| Compound | Symmetry | Functional | Remark | Total magnetic moment per formula unit [μB] |
|---|---|---|---|---|
| Mg2VAs2O9 | #108 | PBE+U | another spin order may be lower | 0.99 |